DFT results

Crystal, Space group, Method, K_0 [GPa]
GePdU, "Pnma, no. 62", DFT (r2SCAN), 102